PET-OMat, anharmonic (SCPH), on a structure that the potential relaxed and DFT didn't gives Rb2Ba2SnSe in R-3m (temperature: 600) a vibrational free energy at 600 K from SCPH with a machine-learned potential of -288.4 meV per atom, a vibrational entropy at 600 K from SCPH with a machine-learning potential of 427.8 J/(mol K), a temperature above which the structure is dynamically stable by SCPH with a machine-learning interatomic potential of 0.0 K and an anharmonicity measure σ^A at 600 K without zero-point motion (SCPH, machine-learned potential) of 0.43.